Computed values

Within DFT-r2SCAN, PrRh₄Hg₂B₂ (space group P3̄1m) is found to have a conventional cell volume (27 atoms) of 440.4 Å³. Si₄H₈N₂S₂ (space group C2/c) was studied in rVV10, where its conventional cell volume (Z = 4) equals 882.0 Å³. Y₂FeCo₃B₄ (space group C222) was studied in DFT-PBEsol, where its conventional cell volume (20 atoms) equals 231.1 Å³. Within DFT-PBEsol, InScSe₃ (space group P6₃/mmc) is found to have a conventional cell volume (10 atoms) of 261.1 Å³. La18Mn8GaSb36 (space group C2) was studied in DFT-r2SCAN, where its conventional cell volume (126 atoms) equals 3732 Å³. disodium peroxide (space group P4₂/mmc) was studied in DFT-PBEsol, where its conventional cell volume equals 64.03 Å³ and its number of atoms in the cell equals 4. Hf₃GeO₈ (space group Cmmm) was studied in DFT-r2SCAN, where its conventional cell volume (Z = 2) equals 249.0 Å³. Within SevenNet-0 (machine-learned potential), InPO2S2 (space group P1) is found to have a conventional cell volume (6 atoms) of 134.4 Å³ and a volume per atom of 22.40 Å³. Within DFT-r2SCAN, monoclinic Ta₆S is found to have a conventional cell volume (56 atoms) of 980.6 Å³ and a volume per atom of 17.51 Å³. Within PET-OMat-S+D3(BJ) (machine-learned potential), CdTeMoO₆ (space group P4̄2₁m) is found to have a conventional cell volume of 255.9 Å³ and a number of formula units Z of 2. Within DFT-r2SCAN, Ga₃P₂Bi (space group I4̄m2) is found to have a conventional cell volume of 285.9 Å³ and a number of atoms in the cell of 12. WIr2 (space group C2/m) was studied in DFT-HSE06, where its conventional cell volume equals 173.8 Å³ and its number of formula units Z equals 4.